First-principles data

formula, space group, method, result
KFe₂OF₅, "Immm, no. 71", r²SCAN+U, cell volume 244.3 Å³; number of atoms in the cell 18
TmCo4C4, P42/n, DFT-PBE, unit cell volume (18 atoms) 175.5 Å³; volume per atom 9.750 Å³
MgVICl₃, "C2/m, no. 12", r²SCAN+U, volume of the conventional unit cell (24 atoms) 647.5 Å³; volume per atom 26.98 Å³
HgVBr₃, "P1̄, no. 2", r²SCAN+U+rVV10, cell volume V 315.3 Å³; number of formula units Z 2
Gd(NH₂)₃, "P6₃/m, no. 176", r²SCAN+rVV10, cell volume 154.8 Å³; number of atoms in the cell 20
BaZn₂, "Imma, no. 74", PET-OMat-S (machine-learned potential), volume of the unit cell (Z = 4) 343.3 Å³
Ba₂TiSnO₆, "P4/mmm, no. 123", DFT-PBE, volume of the unit cell 138.3 Å³; number of atoms in the cell 10; volume per atom 13.83 Å³
Sr₄MgAsP₇, "Cm, no. 8", PET-OMAD-S (machine-learned potential), cell volume V 629.9 Å³; number of formula units Z 2
Zr₄Se₅, "I4/m, no. 87", DFT (r2SCAN), conventional cell volume 388.1 Å³; number of atoms in the cell 18
Mg₂Ni₃Si Laves phase, -, DFT (r2SCAN), volume of the conventional unit cell (hexagonal axes) 232.2 Å³; number of formula units Z 3
Sn₃SSe₃Te₂, "P3m1, no. 156", r²SCAN+D3(BJ), unit cell volume 249.3 Å³; number of formula units Z 1
C₁₂H₁₂N₄O₃, "P1̄, no. 2", r²SCAN+rVV10, unit cell volume 548.7 Å³; number of formula units Z 2; volume per atom 8.850 Å³
YbNi2As2, P4/nmm, DFT (r2SCAN), unit-cell volume 158.5 Å³; number of formula units Z 2
delta-tungsten mononitride, -, DFT (r2SCAN), unit cell volume (2 atoms) 20.37 Å³
RbZnCO₃F, "P6̄m2, no. 187", DFT (r2SCAN), volume of the unit cell 93.28 Å³; number of atoms in the cell 7; volume per atom 13.33 Å³
GdIr₂, "Fd3̄m, no. 227", r²SCANh, volume of the conventional unit cell 430.8 Å³; number of atoms in the cell 24
beryllium diphosphide, "I4₁/amd, no. 141", DFT-PBE, cell volume V (12 atoms) 189.6 Å³
Zr₄C₃N, "R3̄m, no. 166", DFT (r2SCAN), volume of the unit cell (hexagonal axes) 308.4 Å³; number of atoms in the cell 24
ScW₂Si₂, "P4/mbm, no. 127", r²SCAN+SOC, unit-cell volume 152.8 Å³; number of atoms in the cell 10
Li₄Mn₄PAs₃, "P4mm, no. 99", DFT-PBEsol, unit cell volume 180.5 Å³; number of formula units Z 1
titanium monosilicide, "Cmmm, no. 65", PET-OMAD-S (machine-learned potential), conventional cell volume (Z = 2) 56.36 Å³; volume per atom 14.09 Å³
wurtzite zinc monosulfide, "P6₃mc, no. 186", hybrid DFT (HSE06), volume of the unit cell (Z = 2) 79.96 Å³
ScMo₂B₄, "Immm, no. 71", optB88-vdW, volume of the conventional unit cell 141.1 Å³; number of formula units Z 2
CsK₃Cl₄, "Cmmm, no. 65", DFT-PBEsol, volume of the conventional unit cell 530.8 Å³; number of formula units Z 2; volume per atom 33.18 Å³